formula & space group & theory & remark & result \\
\hline
cubic Zr₄C₃N & Pm-3m & DFT (LDA) & - & cell volume V 98.18 Å³; number of atoms in the cell 8 \\
hexagonal TiC & P6₃/mmc & MACE-MPA-0 (machine-learned potential) & - & unit cell volume 48.40 Å³; number of formula units Z 2; volume per atom 12.10 Å³ \\
monoclinic Ca₂Al₂SiGeO₈F₂ & C2 & DFT-PBEsol & - & cell volume V 355.2 Å³; number of atoms in the cell 32; volume per atom 11.10 Å³ \\
trigonal Co₂MoTe₆ & P-31m & DFT-r2SCAN & - & unit cell volume (Z = 1) 206.5 Å³; volume per atom 22.95 Å³ \\
tetragonal CaPd₁₅Bi₄ & P4/mmm & DFT-r2SCAN & - & volume of the conventional unit cell (20 atoms) 344.0 Å³ \\
MnFe5 & P2/m & PET-OMat-S (machine-learned potential) & - & conventional cell volume (Z = 1) 67.45 Å³ \\
ScGa3S6 & P31 & DFT-r2SCAN & - & unit-cell volume 686.4 Å³; number of formula units Z 3 \\
fcc Cu & - & GFN1-xTB (tight binding) & - & cell volume (4 atoms) 55.85 Å³ \\
rhodochrosite (MnCO₃) & R-3c & CHGNet 0.3.0 (machine-learned potential) & not the ground state & unit cell volume (hexagonal axes) 325.5 Å³; number of formula units Z 6; volume per atom 10.85 Å³ \\
Cd3SnSe3Te & P3m1 & DFT-r2SCAN & - & cell volume V 257.6 Å³; number of atoms in the cell 8 \\
hexagonal CaMg₄Sc & P-6m2 & revPBE & - & cell volume 316.2 Å³; number of formula units Z 2 \\
trigonal PbAl₂ZrO₆ & P-3m1 & DFT-PBEsol & - & conventional cell volume 121.4 Å³; number of atoms in the cell 10 \\